Simulation summary

Compound  Space group  Functional  Remark  Total spin moment [μB/formula unit]
YFe2Al3  Cmcm  r2SCAN  -  3.75
calcium ruthenium tantalum oxide Ca2RuTaO6  #12  PBEsol  another spin order may be lower  1.0